First-principles data

Crystal & Symmetry & Method & Valence-band separation E$_{v1}$ − E$_{v2}$ [eV] \\
\hline
PbHg2O4 & C2/m & r2SCAN & 0.24 \\
monoclinic cesium potassium thallium chloride Cs$_2$K$_3$TlCl$_6$ & C2/m & r2SCAN+rVV10 & 0.63 \\
monoclinic KTmSiS$_4$ & P2$_1$ & r2SCAN & 0.00 \\
monoclinic scandium rhodium oxide ScRhO$_3$ & P2$_1$/c & r2SCAN & 0.02 \\
Rb3ZnBr5 & Pnma & r2SCAN+rVV10 & 0.00 \\
triclinic C$_{20}$H$_{11}$N$_3$ & P-1 & r2SCAN+rVV10 & 0.14 \\
Cs2TbDyS4 & P-3m1 & r2SCAN+rVV10 & 0.00 \\
monoclinic Ge$_2$OF$_5$ & C2/m & r2SCAN & 0.71 \\